First-principles data

compound; symmetry; method; shear modulus [GPa]; Young's modulus [GPa]
Tb6Ni2Hg; Immm; r²SCAN; 23; 61